Computed values

| formula | space group | theory | result |
|---|---|---|---|
| Sc4FeSi (scandium iron silicide) | I422 | DFT (r2SCAN) | cell volume V (12 atoms) 241.4 Å³ |
| Zr3Ge3N8 | R-3m | PET-OMat-S (machine-learned potential) | cell volume V (hexagonal axes, 42 atoms) 512.3 Å³ |
| LiNaBi2Te4 | Cmmm | DFT (PBEsol) | cell volume V (16 atoms) 478.2 Å³ |
| intermetallic TbNiCd | Cmcm | DFT (r2SCAN) | cell volume V (12 atoms) 241.7 Å³ |
| KAgO2 (potassium silver oxide) | C2/c | DFT (LDA) | cell volume V 291.8 Å³; number of atoms in the cell 16; volume per atom 18.24 Å³ |
| In4Sb3As | P3m1 | MS0 | cell volume V 266.2 Å³; number of atoms in the cell 8 |
| Be4CdS3Te2 | Imm2 | PET-OMAD-S (machine-learned potential) | cell volume V (20 atoms) 380.8 Å³ |
| C | Fd-3m | RPBE | cell volume V (8 atoms) 46.70 Å³; volume per atom 5.837 Å³ |